Im-3m Ra(100) on I41/a CaZnF4(001)
functional: r2SCAN+rVV10
shortest interatomic distance across the interface: 2.61 Å
interface dipole barrier: -0.80 eV

GeO2(10-11) (P3_121) with a BaTe(100) (Fm-3m) overlayer
functional: r2SCAN+rVV10
shortest interatomic distance across the interface: 2.36 Å

GaN(111)A (F-43m) with a Ti3AlC2(0001) (P6_3/mmc) overlayer
functional: r2SCAN+rVV10
shortest interatomic distance across the interface: 1.97 Å
interface dipole barrier: -1.41 eV

BaO2(001) (I4/mmm) with a LaSe(100) (Fm-3m) overlayer
functional: r2SCAN+rVV10
shortest interatomic distance across the interface: 2.19 Å
interface dipole barrier: 0.462 eV